Calculated properties

Formula & Space group & Functional & zz component of the Ni electric-field-gradient tensor in its principal axis system [×10²¹ V/m²] & Quadrupole asymmetry parameter for nickel & Modulus of the nickel nuclear quadrupole coupling e²Qq/h [MHz] & max. NQR freq. (Ni) [MHz] \\
\hline
C28H26N4NiO10 & P-1 & r2SCAN+rVV10 & -5.87 & 0.20 & 23.0 & 11.6 \\